DFT results

Compound	Space group	Method	Undoped conductivity over relaxation time (900 K) [×10¹⁸ per Ω m s]
BaCa2Te3	#164	r2SCAN + spin-orbit coupling	0.00058